formula  symmetry  method  remark  net magnetization [μB per atom]
CaSnSe2  R-3m  r2SCAN+rVV10  -  0.00
ordered ScSBr0.5Cl0.5  Pmm2  rev-vdW-DF2  -  0.00
K2O2  C2/m  r2SCAN+rVV10  -  0.00
AlCo2Ag  P4/mmm  DFT (PBEsol)  -  0.52
La3C14  C2/m  DFT (r2SCAN)  -  0.00
AcGaO3  Pm-3m  r2SCANh  -  0.00
TaNbMoSe6  P1  r2SCAN+rVV10  the magnetic order is undecided  0.06
Ca5Al2Sb6  Pbam  DFT (r2SCAN)  -  0.00
Cu2CrSnS4  I-42m  DFT (r2SCAN)  the magnetic order is undecided  0.50
tetragonal BiOCl  -  r2SCAN+D4  -  0.00
MgPo  F-43m  DFT (r2SCAN)  -  0.00
SiO2  Cmc2_1  r2SCAN+rVV10  -  0.00